Calculated properties

Z-phase TaCrN by AM05 → electronic DOS in a window of about ±0.2 eV centered on the Fermi energy 0.355 states/eV per atom
Ba2Ge3Sn (Pmm2, #25) by rSCAN → electronic DOS in a window of about ±0.2 eV centered on the Fermi energy 0.418 states/eV per atom
Sc2S (P63/mmc, #194) by rMS-RPBEl → electronic DOS in a window of about ±0.2 eV centered on the Fermi energy 1.637 states/eV per atom
ScMoN2 (R-3m) by DFT-r2SCAN → electronic DOS in a window of about ±0.2 eV centered on the Fermi energy 0.355 states/eV per atom, average Fermi velocity 5.377 10⁵ m/s
Sb3Se2 (R-3m, #166), in the unit cell of Sb3Te2 by DFT-r2SCAN → electronic DOS in a window of about ±0.2 eV centered on the Fermi energy 0.767 states/eV per atom
Co3Al(11-20) surface (P-6m2, #187), 5.1-Å-thick slab by DFT-r2SCAN → electronic DOS in a window of about ±0.2 eV centered on the Fermi energy 0.773 states/eV per atom, spin polarisation near the Fermi level -53.79 %, maximum spin magnetic moment on a single atom 2.030 Bohr magnetons
Zr3PdNiCuAl3 (P-6, #174), (11-20) biaxial strain, ε = +0.75% by HSEsol+SOC → electronic DOS in a window of about ±0.2 eV centered on the Fermi energy 0.425 states/eV per atom
Y2Cu2Ga (Cmmm, #65) by DFT-PBEsol → electronic DOS in a window of about ±0.2 eV centered on the Fermi energy 0.708 states/eV per atom, polycrystalline shear modulus in the Voigt-Reuss-Hill approximation 28.29 GPa, Hill Young's modulus EH 75.95 GPa, Poisson's ratio (Voigt–Reuss–Hill average) 0.343, vL (polycrystal) 4.277 km/s, S-wave velocity of the polycrystalline material 2.093 km/s
IrRu3 (Pm-3m, #221) by DFT-PBEsol → electronic DOS in a window of about ±0.2 eV centered on the Fermi energy 0.909 states/eV per atom, average Fermi velocity 6.407 10⁵ m/s
Hf2VC3 (I4/mmm) by DFT-HSE06 → electronic DOS in a window of about ±0.2 eV centered on the Fermi energy 0.274 states/eV per atom
Pt2GeSi (P4/nmm, #129) by DFT-HSE06 → electronic DOS in a window of about ±0.2 eV centered on the Fermi energy 0.137 states/eV per atom
MgSc4Al5(110) surface (P4/mmm, #123), 8.9-Å-thick slab by HSE12s → electronic DOS in a window of about ±0.2 eV centered on the Fermi energy 0.554 states/eV per atom
PtF3 (R-3c, #167) by TPSS → electronic DOS in a window of about ±0.2 eV centered on the Fermi energy 0.656 states/eV per atom
Zr2InN (R-3m, #166) by DFT-PBEsol → electronic DOS in a window of about ±0.2 eV centered on the Fermi energy 0.441 states/eV per atom, average Fermi velocity 3.677 10⁵ m/s, polycrystalline shear modulus in the Voigt-Reuss-Hill approximation 78.26 GPa, Hill Young's modulus EH 198.4 GPa, second-order elastic constant C11 263.5 GPa, second-order elastic constant C12 68.47 GPa
La4HfAs5 (I4), (100) surface, 4.7 Å film by optB88-vdW → electronic DOS in a window of about ±0.2 eV centered on the Fermi energy 0.655 states/eV per atom
NiAs-type ScTe (P63/mmc, #194) by DFT-r2SCAN → electronic DOS in a window of about ±0.2 eV centered on the Fermi energy 0.777 states/eV per atom